DFT results

According to r²SCAN+rVV10, Hf2RuN3 (Immm) has a conventional cell volume of 132.4 Å³ and a number of formula units Z of 2.
At the DFT-PBE level, YSc (P-6m2, No. 187) shows a conventional cell volume of 57.40 Å³ and a number of formula units Z of 1.
At the DFT-PBEsol level, La5CoSn (P4/mmm, No. 123) shows a unit cell volume of 195.5 Å³, a number of atoms in the cell of 7 and a volume per atom of 27.94 Å³.
At the DFT-r2SCAN level, Mg2Ru5Sn2Sb (Cm, No. 8) shows a unit cell volume (20 atoms) of 314.4 Å³.
At the DFT-HSE06 level, strontium tellurate (SrTeO4) (P2/c, No. 13) shows a unit cell volume (Z = 2) of 175.3 Å³.
According to DFT-r2SCAN, Sc2CuZn2 (C2/m, No. 12) has a volume of the conventional unit cell of 350.2 Å³ and a number of atoms in the cell of 20.
At the WC level, La2TeS (P63/mmc, No. 194) shows a unit cell volume of 231.1 Å³ and a number of formula units Z of 2.
At the DFT-r2SCAN level, CrZrN2 (Pnma) shows a unit cell volume (16 atoms) of 167.0 Å³.
At the PET-MAD-S 1.6 (machine-learned potential) level, Sr2AgCuS2F2 (P-4m2, No. 115) shows a unit cell volume (8 atoms) of 143.4 Å³.
At the r²SCAN+D3(BJ) level, HfZrPtS3Se3 (Cm, No. 8) shows a unit cell volume of 404.2 Å³ and a number of formula units Z of 2.
At the r²SCAN+SOC level, CuBiZrS4 (Imma, No. 74) shows a cell volume of 625.6 Å³ and a number of atoms in the cell of 28.
At the DFT-r2SCAN level, NbIrB3 (Cmcm, No. 63) shows a cell volume of 191.8 Å³ and a number of atoms in the cell of 20.
At the DFT-r2SCAN level, Y2Si2O7 (Fd-3m) shows a unit-cell volume of 889.7 Å³ and a number of atoms in the cell of 88.
According to DFT-r2SCAN, MgAgGa2 (P4/mmm, No. 123) has a unit cell volume of 69.84 Å³ and a number of formula units Z of 1.
At the GFN1-xTB (tight binding) level, GaAl4As4Sb (I-4m2) shows a unit cell volume of 457.1 Å³ and a number of formula units Z of 2.
At the PET-OMat-S (machine-learned potential) level, L12 Fe3Pt shows a volume of the conventional unit cell of 52.23 Å³ and a number of atoms in the cell of 4.